Computed values

Crystal & Space group & Method & Remark & Magnetic moment [μB/formula unit] \\
\hline
KAuF4 & I4/mcm & r2SCAN+rVV10 & - & 0.00 \\
tetragonal Ca$_{2}$MnVO$_{6}$ & P4/mmm & PBE & another spin order may be lower & 2.75 \\
Ba15TiP48 & P1 & r2SCAN+rVV10 & the magnetic order is undecided & 2.00 \\
orthorhombic V$_{2}$Zn$_{5}$Pt & C222 & v2-sregTM & another spin order may be lower & 3.13 \\
triclinic Ag$_{15}$Al$_{16}$RhSe$_{24}$S$_{8}$ & P1 & r2SCANh & the magnetic order is undecided & 2.00 \\
hexagonal Mg$_{6}$MnAs$_{2}$ & P$\bar{6}$2m & PBEsol+SOC & another spin order may be lower & 3.60 \\
monoclinic Sr$_{4}$CrFeO$_{6}$ & C2/m & r2SCANh & another spin order may be lower & 2.00 \\
KPaVO5 & C2/c & r²SCAN & - & 1.00 \\